Computed values

D022 VPd3 (I4/mmm) (+1.5% shear strain between [100] and [001]) was studied in PBEsol+DMFT, where its Sommerfeld constant equals 15.868 mJ/(mol K²).